Computed values

* Fe₃Co₄ (R3̄m): SevenNet-0 (machine-learned potential) cell volume (hexagonal axes) 237.7 Å³, number of atoms in the cell 21
* Ir₄NiPd₄ (Imm2): PET-OMat-S (machine-learned potential) conventional cell volume 259.4 Å³, number of atoms in the cell 18, volume per atom 14.41 Å³
* Ni₁₃Ga₃Ge₆ (P3₁21): r²SCAN unit cell volume 790.7 Å³, number of formula units Z 3
* Cu₄SnP₁₀ (R3m): PET-OMat-S (machine-learned potential) unit cell volume (hexagonal axes) 827.7 Å³, number of atoms in the cell 45